{"formula": "CdZn5Se2Te4", "sg": "P3m1", "case": "on the lattice of MgZn5Se2Te4", "xc": "HSE06", "calculated smallest direct gap [eV]": 1.216, "hole mass (harmonic mean over directions) [m_e]": 0.358}
{"formula": "cristobalite-type AlO₄P", "sg": "I4̄", "case": "+2.25% uniaxial strain along [100], other dimensions held", "xc": "HSE06", "calculated smallest direct gap [eV]": 7.410, "energy relative to the unstrained cell [meV/atom]": 1.563, "uniaxial stress, positive in tension [GPa]": 1.882}